With DFT (r2SCAN), we obtain for TlCuSc2S4 in Cmcm an E_hull of 24 meV atom⁻¹, a cohesive energy E_c of 4.75 eV atom⁻¹, a calculated density of 4.92 g/cm³ and a DFT+SOC formation energy of -1.501 eV atom⁻¹. Calculations on C10H8CoN2O6V2 in P-1 with r²SCAN+rVV10 yield an E_hull of 177 meV atom⁻¹, a cohesive energy E_c of 5.42 eV atom⁻¹ and a calculated density of 2.16 g/cm³. Calculations on KClF6 in R-3 with DFT (r2SCAN) yield an E_hull of 0.0 meV atom⁻¹, a cohesive energy E_c of 2.20 eV atom⁻¹ and a calculated density of 2.79 g/cm³. With r²SCAN+U, we obtain for Ac2MgVO6 in R-3 an E_hull of 0.0 meV atom⁻¹, a calculated density of 8.33 g/cm³ and a DFT+SOC formation energy of -3.356 eV atom⁻¹. With r²SCAN+rVV10, we obtain for BiAlSCl4 in I-4 an E_hull of 6 meV atom⁻¹, a cohesive energy E_c of 3.50 eV atom⁻¹, a calculated density of 3.56 g/cm³ and a DFT+SOC formation energy of -1.364 eV atom⁻¹. Calculations on Cs2AcPu2O7 in I4/mmm with r²SCAN+U yield an E_hull of 39 meV atom⁻¹ and a calculated density of 7.95 g/cm³. Calculations on CsNpSe2 in P63/mmc with r²SCAN+rVV10 yield an E_hull of 0.0 meV atom⁻¹, a cohesive energy E_c of 4.58 eV atom⁻¹, a calculated density of 6.47 g/cm³ and a DFT+SOC formation energy of -1.753 eV atom⁻¹. Calculations on Mg3V2Si4O14 in C2/c with r²SCAN+U yield an E_hull of 92 meV atom⁻¹ and a calculated density of 3.31 g/cm³. Calculations on K2HgSnO4 in C2 with DFT (r2SCAN) yield an E_hull of 82 meV atom⁻¹, a cohesive energy E_c of 3.49 eV atom⁻¹, a calculated density of 5.42 g/cm³ and a DFT+SOC formation energy of -1.392 eV atom⁻¹. Calculations on CaTbInBr6 in P-31c with r²SCAN+rVV10 (remark: 4f levels left out) yield an E_hull of 23 meV atom⁻¹ and a calculated density of 4.13 g/cm³. Calculations on YAg2SbSe4 in P2/m with DFT (r2SCAN) yield an E_hull of 39 meV atom⁻¹, a cohesive energy E_c of 3.61 eV atom⁻¹, a calculated density of 6.42 g/cm³ and a DFT+SOC formation energy of -0.793 eV atom⁻¹. Calculations on LaCuSe2 in P21/c with DFT (r2SCAN) yield an E_hull of 0.0 meV atom⁻¹, a cohesive energy E_c of 4.76 eV atom⁻¹ and a calculated density of 6.40 g/cm³. In the lab, it shows a density of 6.65 g/cm³ (monoclinic, X-ray). Calculations on Ba2InO3I in P4/nmm with r²SCAN+rVV10 yield an E_hull of 0.0 meV atom⁻¹, a cohesive energy E_c of 4.88 eV atom⁻¹, a calculated density of 6.16 g/cm³ and a DFT+SOC formation energy of -2.433 eV atom⁻¹. With DFT (r2SCAN), we obtain for NaSeO2Br in P2_1/m an E_hull of 53 meV atom⁻¹, a cohesive energy E_c of 3.22 eV atom⁻¹ and a calculated density of 3.90 g/cm³. Calculations on CeCu2Se3 in P2_1/m with r²SCAN+rVV10 yield an E_hull of 109 meV atom⁻¹, a cohesive energy E_c of 4.39 eV atom⁻¹ and a calculated density of 6.25 g/cm³. With DFT (r2SCAN), we obtain for Tl2Sr3O6 in Pbam an E_hull of 5 meV atom⁻¹, a cohesive energy E_c of 4.45 eV atom⁻¹, a calculated density of 7.24 g/cm³ and a DFT+SOC formation energy of -2.015 eV atom⁻¹.